Calculated properties

Q: What does DFT (r2SCAN) give for monoclinic Ba2PtAu2 [No. 12]?
A: The cell volume per atom is 29.9 Å³ per atom.

Task: estimate the r²SCAN+rVV10 result for orthorhombic Sn2Se2S [No. 71].
Answer: cell volume per atom 25.5 Å³ per atom

Task: estimate the vdW-DF3-opt2 result for HfSe5 [Cmcm].
Answer: cell volume per atom 25.7 Å³ per atom

Task: estimate the HISS result for orthorhombic TaWCoRu5 [No. 71].
Answer: cell volume per atom 13.5 Å³ per atom

Task: estimate the DFT (r2SCAN) result for monoclinic MnRuAs4 [No. 10].
Answer: cell volume per atom 17.1 Å³ per atom

Task: estimate the DFT (r2SCAN) result for rhombohedral Ag2Al5 [No. 166].
Answer: cell volume per atom 16.3 Å³ per atom

Task: estimate the SCAN+rVV10 result for tetragonal GaAsS4 [No. 82].
Answer: cell volume per atom 23.3 Å³ per atom

Task: estimate the LAK result for tetragonal LaAgSb2 [No. 129].
Answer: cell volume per atom 28.6 Å³ per atom